Crystal, Space group, Functional, Largest component of the clamped Pockels tensor [pm/V], Maximum clamped electro-optic figure of merit n³r [pm/V], Clamped n³r/ε in the optimal direction (ε parallel to the applied field) [pm/V]
fluorosulfonyl azide, #9, "at 0 K, r²SCAN+rVV10", 2.45, 9.0, 3.36